Calculated properties

ZnRuTi (I4mm) was studied in r2SCAN meta-GGA, where its unit cell volume equals 86.10 Å³ and its number of atoms in the cell equals 6.